{"compound": "BiGeSe₄", "space_group": "P2₁2₁2, No. 18", "method": "r²SCAN+rVV10", "net magnetic moment [μB/formula unit]": 0.00}
{"compound": "CoMoPt", "space_group": "P2₁/m, No. 11", "method": "GGA-PBEsol", "remark": "another spin order may be lower", "net magnetic moment [μB/formula unit]": 0.58}
{"compound": "HfO₅Pd₂", "space_group": "P2/m, No. 10", "method": "r²SCAN", "remark": "the magnetic order is undecided", "net magnetic moment [μB/formula unit]": 0.18}
{"compound": "AgO₆SrV₂", "space_group": "Cmmm, No. 65", "method": "PBE+U", "remark": "another spin order may be lower", "net magnetic moment [μB/formula unit]": 1.0}
{"compound": "SrCd2Si2", "space_group": "I4/mmm", "method": "r²SCAN", "net magnetic moment [μB/formula unit]": 0.00}
{"compound": "bismuth uranate", "space_group": "Immm, No. 71", "method": "r²SCAN", "net magnetic moment [μB/formula unit]": 0.00}
{"compound": "SSe₇V₂Zr₂", "space_group": "P3m1, No. 156", "method": "HSE06+D3(BJ)", "remark": "another spin order may be lower", "net magnetic moment [μB/formula unit]": 2.07}
{"compound": "CuO₁₂P₃Th₂", "space_group": "C2/c, No. 15", "method": "r²SCAN", "net magnetic moment [μB/formula unit]": 0.00}